We ran DFT-r2SCAN on RbAsH$_{2}$ (Pmmn, No. 59) and found that its principal EFG component V$_{zz}$ at the Rb site is 1.33 ×10²¹ V/m², its rubidium electric field gradient (EFG) asymmetry parameter is 0.57, its magnitude of the Rb quadrupole coupling constant is 4.28 MHz, its maximum rubidium nuclear quadrupole resonance (NQR) frequency is 2.25 MHz, its principal EFG component V$_{zz}$ at the As site is -32.3 ×10²¹ V/m² and its arsenic electric field gradient (EFG) asymmetry parameter is 0.62.
We ran r²SCAN+rVV10 on Ir(001) on top of Ta-ended TaN(0001) (ε-TaN type) and found that its separation between the metal and substrate slabs is 1.92 Å.
We ran TASK on Sr2B2S5 (P1) and found that its theoretical E$_{g}$ is 3.7 eV.
When MgFe$_{2}$(PO$_{4}$)$_{2}$ (P1, No. 1) is calculated with r²SCAN+U, the theoretical E$_{g}$ is 2.7 eV.
When Pd$_{4}$Pt$_{5}$Cu (P4/mmm, No. 123) is calculated with DFT-r2SCAN, the elastic stiffness C11 is 342 GPa, the elastic stiffness C12 is 149 GPa, the elastic stiffness C13 is 191 GPa, the elastic stiffness C33 is 266 GPa, the elastic stiffness C44 is 80.1 GPa and the elastic stiffness C66 is 38.1 GPa.
When ordered KI$_{0.25}$Cl$_{1.75}$ (P1, No. 1) is calculated with DFT-PBEsol, the E$_{form}$ is -1.3 eV/atom.
We ran rSCAN on PdGa2 (I4/mcm) and found that its V/N is 16 Å^3/atom.
We ran DFT-r2SCAN on the (001) surface plane of In$_{2}$TiSe$_{5}$ (C2/m, No. 12) and found that its VBM depth below vacuum is 5.9 eV.
When La$_{2}$YZnS$_{5}$ (Cmc2$_{1}$, No. 36) is calculated with DFT-r2SCAN, the electronic DOS at the Fermi energy is 0.17 per eV per atom.
We ran DFT-PBEsol on Ca2ZnGe (Fm-3m) and found that its aggregate compressional wave velocity V$_{P}$ is 4.733 km s⁻¹, its polycrystalline shear wave velocity is 2.905 km s⁻¹ and its Debye temperature from elastic constants is 335.1 K.
We ran DFT-r2SCAN on Ta$_{8}$Ru$_{3}$Mg (P4/mmm, No. 123) and found that its bulk modulus B$_{0}$ is 194 GPa.
We ran DFT-r2SCAN on Sc$_{2}$PtAl$_{4}$Sn$_{2}$ (I4/mmm, No. 139) and found that its E$_{form}$ is -0.7 eV/atom.